DFT results

Within PET-OMat-S+D3(BJ) (machine-learned potential), Bi3Te2S [P-3m1] is found to have a unit cell volume of 377.5 Å³ and a number of formula units Z of 2. W2In2PSi [Amm2] was studied in DFT (LDA), where its unit cell volume equals 217.2 Å³ and its number of formula units Z equals 2. Within MACE-MPA-0+D3(BJ) (machine-learned potential), NdHI2 [R3m] (remark: not the ground state) is found to have a unit cell volume (hexagonal axes) of 333.5 Å³ and a number of atoms in the cell of 12. In4GaAs5 [R3m] was studied in DFT (PBEsol), where its unit cell volume (hexagonal axes, 30 atoms) equals 814.3 Å³. MgTa2N4 [Cmcm] was studied in DFT (r2SCAN), where its unit cell volume equals 310.8 Å³ and its number of formula units Z equals 4. In3GaAsP3 [Pm] was studied in PET-OMAD-S+D3(BJ) (machine-learned potential), where its unit cell volume (8 atoms) equals 191.5 Å³. TiSnSe4 [P-3m1] was studied in PBE+D3(BJ), where its unit cell volume (Z = 1) equals 138.6 Å³. Cu2UO2(AsO4)2 [C2/m] was studied in r2SCAN+U, where its unit cell volume equals 422.4 Å³ and its number of formula units Z equals 2. Ag4SiGeS6 [P1] was studied in DFT (PBEsol), where its unit cell volume equals 251.4 Å³ and its number of formula units Z equals 1. Within DFT (r2SCAN), Sr2CoFeO6 [R-3m] is found to have a unit cell volume (hexagonal axes) of 685.8 Å³ and a number of atoms in the cell of 60. HfSSe [C2/m] was studied in rVV10, where its unit cell volume equals 300.1 Å³ and its number of atoms in the cell equals 12. Within DFT (PBE), B2 ScAg [Pm-3m] is found to have a unit cell volume (2 atoms) of 40.58 Å³.